{"compound": "HfSnO4", "space_group": "No. 59", "method": "GGA-PBE", "volume of the conventional unit cell [Å³]": 140.2, "number of atoms in the cell": 12, "volume per atom [Å³]": 11.68}
{"compound": "Rb2Ra2S3", "space_group": "No. 12", "method": "PET-MAD-S 1.6 (machine-learned potential)", "volume of the conventional unit cell [Å³]": 592.4, "number of formula units Z": 2}
{"compound": "CrRuCl3Br3", "space_group": "No. 146", "method": "rev-vdW-DF2", "volume of the conventional unit cell (hexagonal axes, Z = 3) [Å³]": 570.8, "volume per atom [Å³]": 23.78}
{"compound": "CuTaF6", "space_group": "No. 132", "method": "HSE", "volume of the conventional unit cell (16 atoms) [Å³]": 217.6}
{"compound": "AgVNO5", "space_group": "No. 2", "method": "r2SCAN+U+rVV10", "volume of the conventional unit cell [Å³]": 976.0, "number of atoms in the cell": 80}
{"compound": "B2 NiMn", "method": "MEAM (force field)", "volume of the conventional unit cell (Z = 1) [Å³]": 23.36}
{"compound": "CaPr2Sc2O7", "space_group": "No. 139", "method": "GGA-PBEsol", "volume of the conventional unit cell (24 atoms) [Å³]": 324.7, "volume per atom [Å³]": 13.53}
{"compound": "MoAl2", "space_group": "Cmmm", "method": "AM05", "volume of the conventional unit cell (Z = 4) [Å³]": 178.6, "volume per atom [Å³]": 14.88}
{"compound": "MnFePtNi", "space_group": "R3m", "method": "MACE-MPA-0 (machine-learned potential)", "remark": "not the ground state", "volume of the conventional unit cell (hexagonal axes) [Å³]": 155.1, "number of atoms in the cell": 12}
{"compound": "Ge3SSeTe", "space_group": "No. 8", "method": "PBE0-1/3", "remark": "doubtful: it relaxed to a cell whose proportions differ from the given one's by over 8%", "volume of the conventional unit cell [Å³]": 292.9, "number of formula units Z": 2}
{"compound": "Mn2CoAl", "space_group": "F-43m", "method": "HSE", "volume of the conventional unit cell [Å³]": 211.5, "number of formula units Z": 4}
{"compound": "IrPtSn4", "space_group": "No. 123", "method": "PET-OMat-S (machine-learned potential)", "volume of the conventional unit cell (Z = 1) [Å³]": 136.3}
{"compound": "Co3NiTi2", "space_group": "No. 38", "method": "PET-OMat-S (machine-learned potential)", "volume of the conventional unit cell [Å³]": 146.1, "number of atoms in the cell": 12}
{"compound": "ScBiGa2O6", "space_group": "No. 146", "method": "MACE-MPA-0 (machine-learned potential)", "volume of the conventional unit cell (hexagonal axes) [Å³]": 355.3, "number of formula units Z": 3}
{"compound": "NaZn4As3", "space_group": "No. 166", "method": "r²SCAN", "volume of the conventional unit cell (hexagonal axes, Z = 3) [Å³]": 485.8}
{"compound": "LuAu3", "space_group": "Pmmn", "method": "r2SCAN+rVV10", "volume of the conventional unit cell (8 atoms) [Å³]": 149.5, "volume per atom [Å³]": 18.68}